r²SCAN+D3(BJ) run on orthorhombic BaP2O4H4 (Ccce, #68), +0.5% uniaxial strain along [001] finished: electron effective mass = 0.72 m_e
r2SCAN meta-GGA run on monoclinic rubidium magnesium beryllium selenide (Rb2MgBe2Se4) (C2/m, #12) finished: electron effective mass = 0.46 m_e
HLE17 run on monoclinic ZrO2 (P21/c), +4.5% shear strain between [100] and [010] finished: electron effective mass = 2.28 m_e
r²SCAN+rVV10 run on C13H10N4 (Cc) finished: electron effective mass = 2.10 m_e
r²SCAN+rVV10 run on cubic francium silver scandium bromide (Fr2AgScBr6) (Fm-3m, #225) finished: electron effective mass = 6.10 m_e
DFT (PBEsol) run on triclinic Mg2Cd4Se3STe2 (P1, #1) finished: electron effective mass = 0.11 m_e
r²SCAN+rVV10 run on triclinic C15H15N3S (P-1, #2) finished: electron effective mass = 2.50 m_e
r2SCAN meta-GGA run on tetragonal Ba2Tb2Cu2Ti2O11 (P4/mmm, #123) finished: electron effective mass = 1.00 m_e
r2SCAN meta-GGA run on Sr3CaRu2O9 (P21/c) finished: electron effective mass = 3.70 m_e
HSE06 with spin-orbit coupling where it matters, over all directions run on rhombohedral lutetium copper zinc telluride (LuCuZnTe3) (R3m, #160) finished: electron effective mass = 0.45 m_e
r2SCAN meta-GGA run on monoclinic PdP2O7 (P21/c, #14) finished: electron effective mass = 0.89 m_e
r2SCAN meta-GGA run on triclinic BeCdZn4S2TeSe3 (P1, #1) finished: electron effective mass = 0.17 m_e
r2SCAN meta-GGA run on rhombohedral CaAl2O(BO3)2 (R-3c, #167) finished: electron effective mass = 0.55 m_e
r2SCAN meta-GGA run on monoclinic FrAgSnCl2F4 (C2, #5), +1.6% biaxial strain in the (001) plane, other dimensions held finished: electron effective mass = 0.62 m_e
r2SCAN meta-GGA run on rhombohedral CaEu2TeO6 (R-3, #148) finished: electron effective mass = 0.58 m_e
r²SCAN+rVV10 run on triclinic C5H13N3O4S (P-1, #2) finished: electron effective mass = 4.70 m_e